{"compound": "Mg3ZnTe4", "space_group": "P-43m", "method": "MPB, on r2SCAN with the gap of HSE06", "minimum pitch between two waveguides at 1550 nm [nm]": 1778}